Computed values

YFe4Al8 (I4/mmm)
functional: r2SCAN
total spin moment: 7.06 μB/formula unit

helvite (Be3Mn4Si3O12S)
functional: rev-vdW-DF2
remark: in its own antiferromagnetic order
total magnetic moment: 0.00 μB/formula unit

Ba4MnZn3Ge4 (I-42m, No. 121)
functional: PBEsol+SOC
remark: another spin order may be lower
total magnetic moment per formula unit: 4.45 μB

Fe2Sc3F15 (P4/mmm)
functional: r2SCAN+U
net moment: 0.00 μB per formula unit

CsNiO2 (Pbca, No. 61)
functional: r2SCAN+U
magnetic moment: 0.00 μB per formula unit

Zr(CN2)2 (Pbcn)
functional: r2SCAN+D4
net magnetic moment: 0.00 μB/formula unit

Cu2CdSiS4 (P21/m, No. 11)
functional: r2SCAN+rVV10
total magnetic moment per formula unit: 0.00 μB

Cs3Ge3SbCl12 (R3m, No. 160)
functional: r2SCAN+rVV10
net moment: 0.00 μB per formula unit